Simulation summary

amorphous titanium-zirconium-aluminum (56 at.% Ti, 32 at.% Zr and 12 at.% Al) | DFT (r2SCAN) (remark: a learned potential made the glass; some cells are partly ordered) | vibrational entropy at 300 K: 3.93 k_B per atom | zero-point energy: 32.9 meV/atom
tapiolite-(Mn) (manganese tantalate) (MnTa2O6) | r2SCAN+U | vibrational entropy (50 K): 13.5 J/(mol K) | vibrational entropy (100 K): 46.8 J/(mol K) | vibrational entropy (200 K): 118.8 J/(mol K) | vibrational entropy (298 K): 180.9 J/(mol K) | vibrational entropy (600 K): 315.9 J/(mol K) | vibrational entropy (1000 K): 424.8 J/(mol K)
SrAu2F8 in I422 | DFT (r2SCAN) | isochoric heat capacity (50 K): 72 J/(mol K) | isochoric heat capacity (100 K): 135 J/(mol K) | isochoric heat capacity (200 K): 201 J/(mol K) | isochoric heat capacity (298 K): 232 J/(mol K) | isochoric heat capacity (600 K): 262 J/(mol K) | isochoric heat capacity (1000 K): 270 J/(mol K)
Cd1 Hg2 Th1 in Fm-3m | DFT (r2SCAN) | energy above hull: 0.0 meV/atom | cohesive energy: 2.28 eV/atom | states at Fermi level: 0.38 per eV per atom | unenhanced Sommerfeld coefficient: 3.60 mJ/(mol K²) | density: 12.62 g/cm³ | formation energy with spin-orbit coupling: -0.349 eV/atom